Computed values

crystal  symmetry  system  functional  share of the heat-carrying phonons' scattering that is by four-phonon collisions at 300 K by the Boltzmann equation in HSE06 [%]  free path beyond which half of the heat is carried at 300 K by the Boltzmann equation in HSE06 [nm]
Cu3O4  P4/m  temperature: 300  HSE06 hybrid DFT  7.8  71.3